First-principles data

When Rh3HgInS2 in R-3m is calculated with DFT-r2SCAN, the cell volume (hexagonal axes) is 379.5 Å³ and the number of formula units Z is 3.
When orthorhombic AgCuNiSn in Ama2 is calculated with SevenNet-l3i5 (machine-learned potential), the unit cell volume (16 atoms) is 249.6 Å³.